Calculated properties

Calculations on Ca3BiO3Br3 [R3m] with HSEsol yield a unit cell volume (hexagonal axes, 30 atoms) of 624.9 Å³ and a volume per atom of 20.83 Å³.

With rVV10, we obtain for Bi3AsSe6 [R3m] a unit cell volume (hexagonal axes, Z = 3) of 852.1 Å³ and a volume per atom of 28.40 Å³.

Calculations on Y3TlZnAs2P2 [Cmm2] with PBE yield a unit cell volume (18 atoms) of 564.6 Å³.

Calculations on Ti4PAsSb2 [P2/m] with r2SCAN yield a unit cell volume of 151.0 Å³ and a number of formula units Z of 1.

Calculations on rock salt InSe with MACE-MPA-0 (machine-learned potential) yield a unit cell volume (8 atoms) of 211.8 Å³.

Calculations on Ag7In2Ga2 [C2/m] with r2SCAN yield a unit cell volume (Z = 2) of 413.2 Å³ and a volume per atom of 18.78 Å³.

Calculations on chalcopyrite CuInS2 with r2SCAN yield a unit cell volume of 339.4 Å³ and a number of atoms in the cell of 16.

With PBEsol, we obtain for Rb2CaCl2Br2 [I4/mmm] a unit cell volume of 479.6 Å³ and a number of atoms in the cell of 14.

Calculations on Sr8Bi4Ta3SbO24 [P-1] with HSE06 yield a unit cell volume (40 atoms) of 586.4 Å³.

With r²SCAN+rVV10, we obtain for CuHfTaTe5 [C2/m] a unit cell volume of 4546 Å³ and a number of formula units Z of 20.

With PET-OMat-S (machine-learned potential), we obtain for TaTiC2 [P4/mmm] a unit cell volume of 43.00 Å³ and a number of atoms in the cell of 4.

Calculations on PbSnCdSe3 [I4mm] with PBEsol yield a unit cell volume (12 atoms) of 311.0 Å³.